Calculated properties

formula; space group; theory; remark; result
aluminum nitride (AlN); P3m1; r²SCAN; -; total spin moment per formula unit 0.00 μB
Sr3Au8; Immm; r²SCAN; -; net moment per formula unit 0.00 μB
VWSe2Te2; P3m1; HSE; another spin order may be lower; net moment per formula unit 1.00 μB
β-LFP; -; r2SCAN+U; -; total magnetic moment per formula unit 0.00 μB
Zn3GaAl4; R-3m; GGA-PBEsol; -; total magnetic moment 0.00 μB/formula unit
CsCl-type MgPd; Pm-3m; r²SCAN; -; magnetic moment per formula unit 0.00 μB
Mn5AgAs2; I4/mcm; r2SCAN+rVV10; -; net magnetic moment 0.00 μB/formula unit
TaVCo2Sb2; P-4m2; TM; another spin order may be lower; magnetic moment 1.99 μB/formula unit
WTi2O6; P-31m; r²SCAN; -; total spin moment per formula unit 2.00 μB
CdP2O6N2H6; P-3; r2SCAN+D4; -; total magnetic moment 0.00 μB per formula unit
SrCu4As2; R-3m; r2SCAN+rVV10; -; net magnetic moment 0.00 μB per formula unit
HfTa2W4; R-3m; GGA-PBEsol; -; net magnetic moment 0.00 μB/formula unit